crystal; symmetry; system; theory; result
Y2Si2O7 (yttrium pyrosilicate); Fd-3m; +1% uniaxial strain parallel to [110]; r²SCAN; calculated E_gap 5.5 eV
NbB4; P63/mmc; -; r²SCAN; ρ(300 K) 17 μΩ-cm
CdHgSeTe; Pmm2; -; Stillinger-Weber (force field); lowest optical phonon frequency at Γ (imaginary shown as negative) 71.47 cm-1
Cs2Ga2As2O; C2/m; -; r2SCAN+rVV10 shifted to the HSE06 gap; "refractive index at 589 nm nearly parallel to a* 2.50; n(589 nm) at 9° from c 2.83; refractive index along the b axis at 589 nm 3.38"